DFT results

formula & space group & functional & result \\
\hline
Cu3PBi & P-6m2 & PET-MAD-S 1.6 (machine-learned potential) & cell volume (5 atoms) 97.66 Å³ \\
Cs2TcMnAs2 & Pccm & r²SCAN+rVV10 & unit cell volume 331.0 Å³; number of atoms in the cell 12 \\
Sc2MnRh5B2 & P4/mbm & r2SCAN & unit cell volume (20 atoms) 265.2 Å³; volume per atom 13.26 Å³ \\
GaAl3O6 & R3 & PET-MAD-S 1.6 (machine-learned potential) & volume of the conventional unit cell (hexagonal axes) 263.9 Å³; number of formula units Z 3 \\
Cd6S4SeTe & P3m1 & Stillinger-Weber (force field) & volume of the conventional unit cell 319.9 Å³; number of formula units Z 1 \\
GeBiSbSe4 & R3m & optB88-vdW & unit cell volume (hexagonal axes, Z = 3) 563.4 Å³ \\
scheelite GdAsO4 & - & r²SCANh & unit cell volume 287.8 Å³; number of formula units Z 4 \\
CaCo2Ga2 & I4/mmm & r2SCAN & volume of the conventional unit cell (Z = 2) 167.7 Å³; volume per atom 16.77 Å³ \\
Rb2AuCl & Fm-3m & HSEsol & volume of the conventional unit cell (Z = 4) 516.3 Å³; volume per atom 32.27 Å³ \\
yellow HgI2 & Cmc21 & r²SCAN+D4 & cell volume 491.8 Å³; number of formula units Z 4; volume per atom 40.98 Å³ \\
In2BiSbSe4 & P2/m & HSE06 & cell volume V (8 atoms) 222.9 Å³ \\
Hf2ZrTiO8 & Cmm2 & SevenNet-0 (machine-learned potential) & unit cell volume (24 atoms) 296.5 Å³ \\
SnGe7S2Se6 & Pm & rev-vdW-DF2 & cell volume 374.4 Å³; number of formula units Z 1; volume per atom 23.40 Å³ \\
FeNb4S8 & P63/mmc & r2SCAN & volume of the conventional unit cell 472.2 Å³; number of formula units Z 2 \\
Ca3MgC & Pm-3m & PBEsol & unit-cell volume (Z = 1) 133.2 Å³; volume per atom 26.64 Å³ \\
BaSm2ZnO5 & Pnma & HSE06+D3 & volume of the conventional unit cell (36 atoms) 508.7 Å³ \\